monoclinic La<sub>2</sub>Bi<sub>3</sub>Te<sub>3</sub>I<sub>9</sub> (Cm) was studied in r2SCAN, where its density equals 5.39 g/cm³, its energy above competing phases equals 21 meV/atom and its cohesive energy equals 2.97 eV/atom.

Within HSE06, hexagonal Ra<sub>2</sub>GdWO<sub>6</sub> (P6<sub>3</sub>/mmc) is found to have a density of 9.06 g/cm³.